First-principles data

| formula | theory | remark | theoretical bandgap without tail states [eV] |
|---|---|---|---|
| non-crystalline Ga0.06Sb0.21Te0.73 | HSE06 | a learned potential made the glass | 1.202 |